Computed values

| crystal | symmetry | system | lab value | method | remark | result |
|---|---|---|---|---|---|---|
| Pd2Cu6Ge | C2/m | - | - | r²SCAN | - | Pd 4d contribution to N(EF) in states per eV per Pd atom 0.28; Cu 3d contribution to N(EF) in states per eV per Cu atom 0.094; Ge 4s contribution to N(EF) in states per eV per Ge atom 0.070; Ge 4p contribution to N(EF) in states per eV per Ge atom 0.53 |
| ordered CsCd0.5Zn0.5P | Ibam, #72 | - | - | r2SCAN+rVV10 | - | CBM effective mass 0.28 mₑ |
| Au2SnSr2 | Immm, #71 | - | - | r²SCAN | - | CIELAB lightness L* 82; CIELAB a* 1; b* coordinate in CIELAB colour space 6; metric chroma C*ab 6 |
| NiO6PbU | P312, #149 | - | - | r2SCAN+U | - | effective hole mass parallel to the ab plane 3.2 mₑ; c-axis hole effective mass 2.4 mₑ |
| B2HfO6Sr | R-3, #148 | - | - | r²SCAN | - | electric field gradient Vzz at Sr -1.93 ×10²¹ V/m²; Sr quadrupolar asymmetry parameter ηQ 0.00; Sr NQCC (absolute value) 14.2 MHz; highest nuclear quadrupole resonance frequency of strontium 2.37 MHz; electric field gradient Vzz at Hf -4.34 ×10²¹ V/m²; Hf quadrupolar asymmetry parameter ηQ 0.00 |
| PtTi2 | I4/mmm, #139 | - | - | GGA-PBEsol | - | density of states within about 0.2 eV of the Fermi energy 0.601 states/eV per atom; Fermi velocity averaged over the Fermi surface 4.669 10⁵ m/s; G_Hill 79.92 GPa; Hill-averaged Young's modulus 208.4 GPa; elastic stiffness constant C11 260.7 GPa; elastic stiffness constant C12 144.4 GPa |
| Bi2BrLaO4 | P4/mmm, #123 | - | - | GGA-PBEsol | - | softest optical mode frequency at q = 0 (negative if unstable) 53.00 1/cm; mean κ_lat (T = 300 K) 5.649 W/m·K; in-plane (⊥ c) lattice thermal conductivity at 300 K 7.928 W/m·K; κl,avg (300 K, no isotope scattering) 5.665 W/m·K |
| single-layer InSe/VS2 | - | - | - | r2SCAN+rVV10 with HSE06 band edges | this method failed a lab check: a barrier's change between two contacts, against spectra | Schottky barrier height for electrons 1.352 eV; Schottky barrier height for holes 1.06 eV |
| Cl6CrLiRb | C2, #5 | - | - | r2SCAN+U+rVV10 | - | shortest Cr–Cl bond length 2.27 Å; shortest Li–Cl bond length 2.47 Å; shortest Rb–Cl bond length 3.22 Å |
| C16H14N2O2S | P-1, #2 | - | - | r2SCAN+rVV10 | - | energy offset between the first and second valence bands 0.03 eV |
| CFe2Si2Tb2 | C2/m, #12 | - | - | r²SCAN | - | terbium 5d occupation number per atom 2.2; iron 3d occupation number per atom 6.9; Fe 3d-band center vs. EF (occupied states) -2.38 eV; silicon 3p occupation number per atom 3.0; Si 3p-band center vs. EF (occupied states) -3.10 eV; carbon 2p occupation number per atom 3.2 |
| Au3Sc2Y | P4/mmm, #123 | - | - | rev-vdW-DF2 | - | mean atomic volume 20.4 Å3/atom |
| Br8InK3Tl4 | R-3m, #166 | - | - | r2SCAN+rVV10 shifted to the HSE06 gap | - | theoretical absorption edge offset above Eg 0.05 eV; absorption threshold for vertical transitions at α = 10 μm⁻¹ 3.62 eV; α_direct at λ = 589 nm 0.00 per μm; η_max of an ideal 0.5 μm thick solar cell (direct transitions only) 8.4 % |
| NaZn(OH)3 | P42bc | - | - | r²SCAN | - | G-modulus 20.1 GPa; tensile modulus 51.9 GPa; Poisson's ratio 0.29; density ρ 3.05 g cm⁻³; bulk modulus −V(∂P/∂V) 38.8 GPa; universal elastic anisotropy (AU) 0.36 |
| O4SnV | Cmmm, #65 | - | - | r2SCAN+U shifted to the HSE06 gap | - | static refractive index n(0) 2.24; high-frequency relative permittivity 5.01; index of refraction at 589 nm 2.34; long-wavelength Δn 0.219; refractive-index anisotropy at 589 nm 0.257; Abbe number 14 |
| ordered ScIn0.5Ga0.5 | P4/mmm, #123 | - | - | r²SCAN | - | electric field gradient Vzz at Sc 0.51 ×10²¹ V/m²; Sc quadrupolar asymmetry parameter ηQ 0.00; Sc NQCC (absolute value) 2.69 MHz; highest nuclear quadrupole resonance frequency of scandium 0.576 MHz; electric field gradient Vzz at In -11.6 ×10²¹ V/m²; In quadrupolar asymmetry parameter ηQ 0.00 |
| HO12P4Tb | P2_1/c, #14 | - | - | r²SCAN | - | elastic stiffness constant C46 -0.7 GPa |
| KZr2O2N | P63/mmc | no spin | - | r²SCAN | - | density ρ 5.38 g cm⁻³; crystal binding energy relative to isolated atoms 6.11 eV per atom; Fermi-level density of states 0.042 per eV per atom |
| Mg3Ni2Ge | Fd-3m | - | - | r²SCAN | - | D(EF) 0.49 per eV per atom |
| Hf2TiPd4Sb4 | I-42m | - | - | r2SCAN shifted to the HSE06 gap | - | theoretical absorption edge offset above Eg 0.53 eV; absorption threshold for vertical transitions at α = 10 μm⁻¹ 1.61 eV; α_direct at λ = 589 nm 52 per μm; η_max of an ideal 0.5 μm thick solar cell (direct transitions only) 18.2 % |
| Sr2Pd3Sn4 | Fmmm | - | - | r²SCAN | - | Sr 4d contribution to N(EF) in states per eV per Sr atom 0.41; Pd 4d contribution to N(EF) in states per eV per Pd atom 0.25; Sn 5s contribution to N(EF) in states per eV per Sn atom 0.056; Sn 5p contribution to N(EF) in states per eV per Sn atom 0.54 |
| BaRhSn | P21/c | - | - | r²SCAN | - | mean atomic volume 29.3 Å3/atom |
| C10H16N6O6 | P2_1/c, #14 | - | - | HSE | - | theoretical direct gap Eg^dir 5.37 eV; bandgap calculated with spin–orbit coupling (SOC) 5.34 eV |
| diindium triselenide | P6_3mc, #186 | - | In2Se3 (hexagonal): density 5.8 g/cm³ (298 K); In2Se3 (phase not stated): cohesive energy 3.05 eV per atom (heats of formation) | r2SCAN+rVV10 | - | density ρ 6.07 g cm⁻³; energy relative to the most stable decomposition products 16 meV/atom; crystal binding energy relative to isolated atoms 3.34 eV per atom |
| Ba4Ca5Sr4(101) | I4/m, #87 | 16.5 Å slab | - | GGA-PBEsol | - | vacuum work function 2.58 eV |
| AlIn2Sb3(116) | I-4m2, #119 | - | - | r²SCAN | - | γ_surf 0.50 J/m^2 |
| Ca2Ni9O13 | C2/m | - | - | r2SCAN+U | - | density ρ 5.79 g cm⁻³ |
| Ba2MgS3 | Pnma, #62 | - | - | r2SCAN+rVV10 | - | density ρ 3.99 g cm⁻³; energy relative to the most stable decomposition products 0 meV/atom; crystal binding energy relative to isolated atoms 4.78 eV per atom |
| Ga2Mg2N4Sr | Cm, #8 | for T = 600 K | - | r²SCAN | - | lattice heat conductivity 4.3 W/m·K; phonon thermal conductivity of the isotopically pure crystal 4.3 W/m·K; lattice thermal conductivity at a grain size of 100 nm 3.3 W/m·K; lattice thermal diffusivity 1.4 mm²/s; isochoric volumetric heat capacity 2.99 MJ/(m³ K); specific-heat-weighted anharmonic phonon linewidth in percent of frequency 2.8 |
| HfMo6Nb5 | P-3m1, #164 | - | - | GGA-PBEsol | - | theoretical band-gap energy 0.00 eV |
| Ge3RhSr | I4mm, #107 | for T = 300 K | - | r²SCAN | metallic, and in good metals electrons carry most of the heat; the lattice part leaves out scattering by electrons, so may be too high | electronic thermal conductivity LσT at 300 K (Wiedemann–Franz) 26 W/m·K; phononic part of the thermal conductivity for heat flow along the crystallographic a axis 3.6 W/m·K; LTC along the b-axis 3.6 W/m·K; κph ∥ c 3.4 W/m·K |
| ScY3Zn4 | R-3m, #166 | - | - | r²SCAN | - | volume-normalized absorption cross section of a small nanosphere in water (400–700 nm) 16 μm²/μm³; volume-normalized absorption cross section of a small nanosphere in water (700–1350 nm) 6.6 μm²/μm³ |